First-principles data

Calculations on tetragonal Hf2Pd2Ag2InAl in No. 115 with DFT (r2SCAN) yield an average net Bader charge per Hf atom of 1.66 e, an average net Bader charge per Pd atom of -1.41 e, an average net Bader charge per Ag atom of -0.86 e, an average net Bader charge per In atom of 0.12 e and an average net Bader charge per Al atom of 1.10 e.

With DFT (r2SCAN), we obtain for tetragonal NbMoRh6 in No. 123 an average net Bader charge per Nb atom of 1.49 e, an average net Bader charge per Mo atom of 1.04 e and an average net Bader charge per Rh atom of -0.42 e.

Calculations on Ba6BiSe4 in Cmcm with r2SCAN+rVV10 yield an average net Bader charge per Ba atom of 1.31 e, an average net Bader charge per Bi atom of -1.87 e and an average net Bader charge per Se atom of -1.46 e.

With r2SCAN+rVV10, we obtain for triclinic C15H17Cl2NO2 in No. 2 an average net Bader charge per C atom of 0.22 e, an average net Bader charge per H atom of 0.04 e, an average net Bader charge per O atom of -1.18 e, an average net Bader charge per N atom of -1.06 e and an average net Bader charge per Cl atom of -0.23 e.

With r2SCAN+rVV10, we obtain for monoclinic C16H14N3O4Re in No. 4 an average net Bader charge per N atom of -1.11 e, an average net Bader charge per H atom of 0.07 e, an average net Bader charge per Re atom of 1.66 e, an average net Bader charge per C atom of 0.32 e and an average net Bader charge per O atom of -1.12 e.

With DFT (r2SCAN), we obtain for orthorhombic Y2Al3Sn4 in No. 64 an average net Bader charge per Y atom of 1.59 e, an average net Bader charge per Al atom of 0.85 e and an average net Bader charge per Sn atom of -1.43 e.

Calculations on Ba3EuIr2O9 in C2/c with DFT (r2SCAN) yield an average net Bader charge per Ba atom of 1.61 e, an average net Bader charge per Eu atom of 1.97 e, an average net Bader charge per Ir atom of 1.83 e and an average net Bader charge per O atom of -1.16 e.

With r2SCAN+rVV10, we obtain for monoclinic Y6ZnTe3S2 in No. 12 an average net Bader charge per Y atom of 1.67 e, an average net Bader charge per Zn atom of -2.27 e, an average net Bader charge per Te atom of -1.46 e and an average net Bader charge per S atom of -1.69 e.

Calculations on hexagonal Ti4InGaC2 in No. 187 with DFT (r2SCAN) yield an average net Bader charge per Ti atom of 1.50 e, an average net Bader charge per In atom of -0.83 e, an average net Bader charge per Ga atom of -0.96 e and an average net Bader charge per C atom of -2.11 e.

With DFT (r2SCAN), we obtain for monoclinic Cu2ZnSiTeS3 in No. 8 an average net Bader charge per Cu atom of 0.46 e, an average net Bader charge per Zn atom of 0.87 e, an average net Bader charge per Si atom of 2.17 e, an average net Bader charge per Te atom of -0.51 e and an average net Bader charge per S atom of -1.15 e.

With r2SCAN+rVV10, we obtain for hexagonal GdPo in No. 187 an average net Bader charge per Gd atom of 1.29 e and an average net Bader charge per Po atom of -1.29 e.

Calculations on hexagonal CeOBr2 in No. 194 with r2SCAN+rVV10 yield an average net Bader charge per Ce atom of 2.22 e, an average net Bader charge per O atom of -1.14 e and an average net Bader charge per Br atom of -0.54 e.